formula, space group, method, binding energy of the lowest zero-momentum exciton [eV], lowest bright exciton energy [eV], refractive index at 589 nm including excitonic effects
beryllium sulfide (BeS), "P-3m1, trigonal", HSE06+BSE, 0.737, 5.321, 2.291